## orthorhombic ordered MgS0.2Se0.8 (space group Immm, No. 71), +1.2% [010] uniaxial strain
B1WC results
calculated lowest direct band-gap energy E_dir: 2.853 eV

## tetragonal Li2TlI3 (space group P-4m2, No. 115), pressurized to 1 GPa
hybrid DFT (HSE06) results
calculated lowest direct band-gap energy E_dir: 4.035 eV

## trigonal Ti2Si3C5 (space group P3m1, No. 156)
evGW0@r2SCAN results
calculated lowest direct band-gap energy E_dir: 1.426 eV

## orthorhombic silicon monoselenide (space group Imma, No. 74)
LC-ωPBE results
calculated lowest direct band-gap energy E_dir: 5.281 eV

## trigonal HfS2O6 (space group P-3m1, No. 164)
DD-RSH-CAM results
calculated lowest direct band-gap energy E_dir: 7.495 eV
median of the optical transition energies: 12.81 eV

## C4H12F4O2Se2Sn2 (space group P-1)
PBEsol+D3(BJ) results
calculated lowest direct band-gap energy E_dir: 3.890 eV

## InTlBr6 (space group R-3)
hybrid DFT (HSE06) results
calculated lowest direct band-gap energy E_dir: 1.425 eV

## triclinic MgCdZnTe3 (space group P1, No. 1)
DD-r2SCANH results
calculated lowest direct band-gap energy E_dir: 2.823 eV

## trigonal InGa3Te3S (space group P3m1, No. 156), pressurized to 1.5 GPa
PBEsol+D3 results
calculated lowest direct band-gap energy E_dir: 0.391 eV

## trigonal LaGaN2 (space group P3121, No. 152), -2.4% [0001] uniaxial strain
PBEsol+D3 results
calculated lowest direct band-gap energy E_dir: 2.828 eV

## monoclinic Sn3Si2GeN8 (space group Cm, No. 8)
hybrid DFT (HSE06) results
calculated lowest direct band-gap energy E_dir: 2.402 eV
hole effective mass m_h* harmonically averaged over directions: 0.697 m0

## triclinic IAtCl2 (space group P-1, No. 2), pressurized to 1.5 GPa
HSE06+D3 results
calculated lowest direct band-gap energy E_dir: 1.257 eV

## TeSe2 (space group C2)
DFT (LDA) results
calculated lowest direct band-gap energy E_dir: 0.989 eV

## beta-magnesium silicide, pressurized to 6 GPa
hybrid DFT (HSE06) results
calculated lowest direct band-gap energy E_dir: 2.800 eV
observed: Mg2Si (antifluorite, Fm-3m) at ambient pressure: smallest direct gap = 2.27 eV (E0 transition at k = 0, tentative assignment, electroreflectance)

## tetragonal ordered Mg0.2Cd0.8O (space group I-4, No. 82)
PBEsol0+SOC results
calculated lowest direct band-gap energy E_dir: 2.224 eV
G_Hill: 24.57 GPa
Hill-averaged Young's modulus: 68.97 GPa
C11: 143.7 GPa
C12: 99.94 GPa
C13: 111.8 GPa

## C10H20N6NiO8S2 (space group P-1), at 1 GPa
HSE06+D3(BJ) results
remark: doubtful: the cell isn't fully relaxed
calculated lowest direct band-gap energy E_dir: 3.715 eV